Calculated properties

CsRb2Au3 [P4/mmm] by r2SCAN -> atomic volume 35.8 Å3/atom
Ta2B0.5Co0.5 [I4/mcm], random alloy by r2SCAN -> atomic volume 14.5 Å3/atom
SnBi3 [Im-3m] by r²SCAN+rVV10 -> atomic volume 32.4 Å3/atom
Pb3SnS4 [Pm-3m] by LDA -> atomic volume 25.0 Å3/atom
Nb2GaCl6 [C2/m] by r²SCAN+rVV10 -> atomic volume 23.2 Å3/atom
Cd3Hg2S4Te [Imm2], -3% biaxial strain in the (100) plane by Stillinger-Weber (force field) -> atomic volume 25.6 Å3/atom
ordered In0.25Ga0.25Al0.5N [I-42m], (001)-plane biaxial strain: +1.2% by PBEsol -> atomic volume 11.9 Å3/atom
V2Re2Mo3 [C2/m] by PET-MAD-S 1.6 (machine-learned potential) -> atomic volume 14.7 Å3/atom
La2IrAl3 [P63/mmc] by r2SCAN -> atomic volume 21.2 Å3/atom
Sr8MgZn2 [C2/m] by r2SCAN -> atomic volume 43.4 Å3/atom
Co2O(PO4) [I41/amd] by r²SCAN+U -> atomic volume 10.8 Å3/atom
Nb2CoZn3 [P63/mmc] by r2SCAN -> atomic volume 14.3 Å3/atom
NaPb2PuBr8 [P-1] by r²SCAN+U -> atomic volume 35.8 Å3/atom
SrMoS3 [Pm-3m] by PBEsol -> atomic volume 20.9 Å3/atom
AgBiCu23As7S32 [Cm] by r²SCANh -> atomic volume 18.5 Å3/atom
KNa2GaI4 [P2/m] by r²SCAN+rVV10 -> atomic volume 35.8 Å3/atom